| Compound | Space group | Method | Remark | Result |
|---|---|---|---|---|
| ZrPtGe | Pnma | DFT (PBE) | - | unit cell volume 208.7 Å³; number of atoms in the cell 12 |
| tetragonal Ti8NiHg3 | P4/mmm | PET-OMat-S (machine-learned potential) | - | cell volume V (Z = 1) 210.1 Å³ |
| orthorhombic ZrAuSb | Pnma | r2SCAN meta-GGA | - | cell volume V (12 atoms) 258.2 Å³ |
| Cs4TlI4Cl | I4 | HSE06 hybrid DFT | - | cell volume (Z = 2) 1089 Å³; volume per atom 54.44 Å³ |
| rhombohedral Cd3Zn2STe4 | R3m | HISS | - | volume of the unit cell (hexagonal axes) 909.6 Å³; number of formula units Z 3 |
| monoclinic AsOF | Cc | HSE06+D3(BJ) | - | cell volume V (12 atoms) 198.5 Å³ |
| tetragonal NiCuAl | I4mm | DFT (PBEsol) | - | unit cell volume 70.04 Å³; number of atoms in the cell 6 |
| In3SeF7 | P3m1 | SevenNet-0+D3(BJ) (machine-learned potential) | - | unit cell volume (Z = 1) 231.1 Å³ |
| TiRh | Cmmm | r2SCAN meta-GGA | - | unit-cell volume (Z = 4) 117.7 Å³ |
| monoclinic gadolinium disulfide | P21/c | r2SCAN meta-GGA | - | unit-cell volume 248.9 Å³; number of formula units Z 4 |
| orthorhombic GeSb2Se2Te2 | Imm2 | DFT (PBEsol) | - | volume of the unit cell (14 atoms) 401.9 Å³ |
| IrSF | P3m1 | vdW-DF-C09 | - | cell volume V 44.17 Å³; number of formula units Z 1 |
| monoclinic Hf2S3O | P21 | CHGNet 0.3.0 (machine-learned potential) | - | conventional cell volume (12 atoms) 229.0 Å³ |
| orthorhombic VTiSi2 | Cmmm | DFT-LDA | - | volume of the conventional unit cell (8 atoms) 105.0 Å³ |
| tetragonal MgIn2GeN4 | I-42m | r²SCAN+rVV10 | - | unit cell volume (16 atoms) 216.3 Å³ |
| orthorhombic La2RhGe | Amm2 | r2SCAN meta-GGA | - | unit-cell volume 203.4 Å³; number of formula units Z 2; volume per atom 25.43 Å³ |
| orthorhombic CaGd2O4 | Pnma | r2SCAN meta-GGA | - | cell volume V 396.2 Å³; number of formula units Z 4; volume per atom 14.15 Å³ |
| Ti2WC2 | R3m | DFT (PBEsol) | - | unit cell volume (hexagonal axes) 170.6 Å³; number of atoms in the cell 15 |
| hexagonal Au2TlSb | P-6m2 | r2SCAN meta-GGA | - | cell volume 95.88 Å³; number of atoms in the cell 4 |
| rhombohedral BaNb3O6 | R3m | DFT (PBEsol) | doubtful: this method may have relaxed the cell to another structure than the given one | unit-cell volume (hexagonal axes, 30 atoms) 364.6 Å³ |
| trigonal AgGaSeTe | P3m1 | PET-OMat-S (machine-learned potential) | - | volume of the unit cell (Z = 1) 93.49 Å³ |
| monoclinic GeMoO4 | P21 | r2SCAN meta-GGA | - | unit cell volume (72 atoms) 732.2 Å³ |
| rhombohedral TlLaTe2 | R-3m | r²SCAN+rVV10 | - | cell volume V (hexagonal axes, 12 atoms) 448.1 Å³ |
| RuCo3Al4 | P4/mmm | HSE06 hybrid DFT | - | volume of the conventional unit cell (8 atoms) 93.52 Å³ |
| tetragonal Rb3NbS4 | I-42m | DFT (PBEsol) | - | unit-cell volume 640.3 Å³; number of atoms in the cell 16 |
| trigonal K6Na6C28H9 | P3 | r²SCAN+rVV10 | - | cell volume V (Z = 1) 634.1 Å³ |
| monoclinic CsRb5H6 | C2/m | r²SCAN+rVV10 | - | cell volume 650.9 Å³; number of atoms in the cell 24 |
| triclinic VW4Mo2 | P-1 | r2SCAN meta-GGA | - | unit-cell volume (Z = 1) 108.2 Å³ |
| trigonal CoNiW2Sb4 | P-3m1 | SevenNet-l3i5 (machine-learned potential) | doubtful: it relaxed to a cell whose proportions differ from the given one's by over 8% | conventional cell volume (Z = 1) 151.8 Å³; volume per atom 18.97 Å³ |
| cubic Ca2HfMoO6 | Fm-3m | r2SCAN meta-GGA | - | cell volume V (40 atoms) 512.2 Å³ |
| tetragonal Fe4AlGa3Ge4 | I4mm | HSE06 hybrid DFT | - | cell volume (24 atoms) 336.7 Å³ |
| triclinic Cs2Ga2(O2)(PO4)2 | P-1 | r²SCAN+U | - | cell volume V (16 atoms) 276.5 Å³ |